{"compound": "K2ZnTe2", "space_group": "Ibam, no. 72", "method": "r2SCAN+rVV10", "Pugh's ratio B/G": 2.27, "longitudinal elastic wave velocity (v_l) [km/s]": 2.94, "transverse wave speed c_T [km/s]": 1.55, "average elastic wave velocity v_m [km/s]": 1.73, "Debye temperature (Θ_D) [K]": 158, "amorphous limit of the lattice thermal conductivity [W m-1 K-1]": 0.32}
{"compound": "rhombohedral GeTe(11-20) with a cubic BeSe(110) overlayer", "method": "r2SCAN+rVV10", "separation work [J/m²]": 0.22, "minimum interfacial distance [Å]": 2.66, "interface dipole potential [eV]": 0.25}
{"compound": "Li3Cu4NiO8", "space_group": "C2/m, no. 12", "method": "r2SCAN+U", "electronic DOS at the Fermi energy [per eV per atom]": 0.28}
{"compound": "NiZn2", "space_group": "Cmcm, no. 63", "method": "r²SCAN", "net magnetic moment μ [μB/atom]": 0.00}
{"compound": "YVS4", "space_group": "P-1, no. 2", "method": "r2SCAN+rVV10", "mean atoms-in-molecules (AIM) charge on Y [e]": 2.02, "mean atoms-in-molecules (AIM) charge on V [e]": 1.60, "mean atoms-in-molecules (AIM) charge on S [e]": -0.91}
{"compound": "cubic PbSe(110) with a hexagonal HfB2(10-11) overlayer", "method": "r2SCAN+rVV10", "minimum interfacial distance [Å]": 2.04}
{"compound": "Sn5PTe4", "space_group": "Imm2", "method": "r2SCAN+rVV10", "5s orbital population per Sn atom (occupied states)": 1.8, "barycentre of the filled part of the Sn 5s band referenced to the Fermi energy [eV]": -6.21, "5p orbital population per Sn atom (occupied states)": 2.0, "3p orbital population per P atom (occupied states)": 3.7, "barycentre of the filled part of the P 3p band referenced to the Fermi energy [eV]": -2.82, "5s orbital population per Te atom (occupied states)": 1.8}
{"compound": "Er2Ir6B", "space_group": "Fm-3m, no. 225", "method": "GGA-PBEsol", "bulk modulus B_0 [GPa]": 255}
{"compound": "Na3SrNb4O12", "space_group": "Im-3", "system": "(611) surface", "method": "r²SCAN", "surface formation energy [J/m²]": 1.27}
{"compound": "Mg2CoRhAs2", "space_group": "Ibam", "method": "r²SCAN", "minimum Co–As interatomic distance [Å]": 2.40, "minimum Rh–As interatomic distance [Å]": 2.57, "minimum Mg–As interatomic distance [Å]": 2.69}
{"compound": "Yb2AlSbO6", "space_group": "I4/m", "method": "r²SCAN", "net magnetic moment μ [μB/atom]": 0.02}
{"compound": "Pb3SnTe4", "space_group": "P4/mmm, no. 123", "system": "mobile holes (h⁺)", "method": "HSE06 + SOC", "Seebeck coefficient S at T = 900 K and doping concentration 1e+18 cm⁻³ [μV K⁻¹]": -14, "Seebeck coefficient S at T = 900 K and doping concentration 1e+19 cm⁻³ [μV K⁻¹]": 51, "Seebeck coefficient S at T = 900 K and doping concentration 1e+20 cm⁻³ [μV K⁻¹]": 208, "Seebeck coefficient S at T = 900 K and doping concentration 1e+21 cm⁻³ [μV K⁻¹]": 103}
{"compound": "L12 Fe3Ge", "system": "substitutional Hf impurity at the Fe site, 1 in 24", "method": "r²SCAN", "lattice parameter a [Å]": 3.695, "average distance from the dopant site to its 12 nearest neighbors [Å]": 2.708, "ΔV/V (per-atom volumes) [%]": 2.418}
{"compound": "Te3Se", "space_group": "C2", "method": "r2SCAN+rVV10", "cell volume per atom [Å³/atom]": 32.1}
{"compound": "LaCo5P3", "space_group": "Cmcm, no. 63", "method": "r²SCAN", "3p orbital population per P atom (occupied states)": 3.7, "barycentre of the filled part of the P 3p band referenced to the Fermi energy [eV]": -5.15}
{"compound": "Fe4Sb12Te", "space_group": "Im-3, no. 204", "method": "r²SCAN", "net magnetic moment μ [μB/atom]": 0.00}
{"compound": "Cd2MgWO6", "space_group": "P21/c, no. 14", "method": "SevenNet-l3i5 (machine-learned potential)", "bulk modulus B_0 [GPa]": 134}
{"compound": "Ag2PdCl5", "space_group": "Cmcm, no. 63", "method": "r2SCAN+rVV10", "C_abs/V of a small sphere in water (400–700 nm) [μm²/μm³]": 22, "C_abs/V of a small sphere in water (700–1350 nm) [μm²/μm³]": 15}
{"compound": "Ta3NbFe4Co4Ga4", "space_group": "P-43m, no. 215", "system": "at 6 GPa", "method": "GGA-PBEsol", "net magnetic moment μ [μB/atom]": 0.25}
{"compound": "O3-LiVO2", "experimental value": "a = 2.84, c = 14.7 Å (α-NaFeO2 type)", "method": "vdW-DF2", "lattice parameter a [Å]": 2.940, "lattice parameter c [Å]": 14.956}
{"compound": "YMoN3", "space_group": "P21/m", "system": "electrons", "method": "HSE06 + SOC", "Seebeck coefficient S at T = 900 K and doping concentration 1e+18 cm⁻³ [μV K⁻¹]": -647, "Seebeck coefficient S at T = 900 K and doping concentration 1e+19 cm⁻³ [μV K⁻¹]": -449, "Seebeck coefficient S at T = 900 K and doping concentration 1e+20 cm⁻³ [μV K⁻¹]": -258, "Seebeck coefficient S at T = 900 K and doping concentration 1e+21 cm⁻³ [μV K⁻¹]": -111}
{"compound": "Zr4ON3", "space_group": "Cmmm, no. 65", "method": "r²SCAN", "cell volume per atom [Å³/atom]": 12.1}
{"compound": "C11H7ClO3", "space_group": "P-1, no. 2", "method": "r2SCAN+rVV10", "ΔE(VB1–VB2) [eV]": 0.27}
{"compound": "SrPdSn2Si", "space_group": "I4mm", "method": "optB86b-vdW", "N(E) within ~0.2 eV of E_F [states/eV per atom]": 0.315}